DFT results

WMoTe4 (space group C2/m) / rev-vdW-DF2 / conventional cell volume 609.8 Å³ / number of atoms in the cell 24
Sr3CaZn8 (space group R3m) / r2SCAN / conventional cell volume (hexagonal axes) 779.4 Å³ / number of formula units Z 3
TiCuGe2 (space group I4/mmm) / r2SCAN / conventional cell volume 240.2 Å³ / number of atoms in the cell 16
Nb2WMo2 (space group I4/mmm) / MACE-MPA-0 (machine-learned potential) / conventional cell volume 167.1 Å³ / number of atoms in the cell 10
wurtzite indium(III) phosphide / LDA / conventional cell volume 99.57 Å³ / number of atoms in the cell 4
SiGe (space group P-6m2) / r2SCAN / conventional cell volume 85.33 Å³ / number of formula units Z 2
CrNi5 (space group Cmmm) / PBEsol / conventional cell volume (Z = 2) 125.6 Å³
ScAl2BN4 (space group P2/m) / MS0 / conventional cell volume (Z = 1) 70.12 Å³ / volume per atom 8.765 Å³
yttrium chromite (space group R-3c) / PBE / conventional cell volume (hexagonal axes, 30 atoms) 332.4 Å³
AgCuNiF6 (space group R3) / r²SCAN+U / conventional cell volume (hexagonal axes) 335.3 Å³ / number of atoms in the cell 27 / volume per atom 12.42 Å³
titania (space group Fd-3m) / LAK / conventional cell volume 598.2 Å³ / number of formula units Z 8
Ti4Nb4Ta4CoCu3 (space group P-43m) / r2SCAN / conventional cell volume 256.2 Å³ / number of formula units Z 1